Calculated properties

InB4As2P3 [R3m]
functional: GGA-PBEsol
E_form: -0.03 eV/atom

La2ScPd4Al3 [P-4m2]
functional: r²SCAN
number of electrons in occupied 5d states per La atom: 2.1
occupied La 5d band centre relative to EF: -2.16 eV
number of electrons in occupied 4f states per La atom: 0.1
occupied La 4f band centre relative to EF: -1.92 eV
number of electrons in occupied 3d states per Sc atom: 1.7
occupied Sc 3d band centre relative to EF: -2.02 eV

ZrBr3 [P63/mcm]
functional: r2SCAN+rVV10
electric field gradient (EFG) Vzz at zirconium nuclei: -12.5 ×10²¹ V/m²
η of the EFG at Zr: 0.00
magnitude of e²qQ/h at the Zr site: 53.2 MHz
Zr NQR frequency ν_NQR (highest line): 16.0 MHz
electric field gradient (EFG) Vzz at bromine nuclei: -10.1 ×10²¹ V/m²
η of the EFG at Br: 0.75

SrMg11Zn [C2/m]
functional: r²SCAN
elastic tensor component C11: 70.4 GPa
elastic tensor component C12: 19.9 GPa
elastic tensor component C13: 19.6 GPa
elastic tensor component C22: 71.2 GPa
elastic tensor component C23: 24.8 GPa
elastic tensor component C33: 67.4 GPa

TiPt6Ga [P4/mmm], neutral Ga_Pt (next to 2 Ga, 8 Pt and 2 Ti), supercell size: 32 atoms
functional: r²SCAN
mean outward NN displacement Δr around the defect: -0.012 Å
largest host-atom relaxation distance: 0.185 Å

LaNaOTe [P4/nmm], with the lattice vectors of LaNaOSe
functional: r²SCAN
⟨dNN⟩: 2.637 Å
average nearest-neighbor distance at the 4-coordinate Te site: 2.897 Å

ZrTi3In2N2 [P3m1]
functional: r²SCAN
ε″ (interband, 3 eV): 12
ε″ (interband, 5 eV): 11

CsSmSiS4 [P2_12_12_1], Mg atom occupying a Sm lattice site, Δμ at the growth limit of lowest defect ΔH_f
functional: r2SCAN+rVV10 with HSE06 band edges
midgap formation energy: 0.35 eV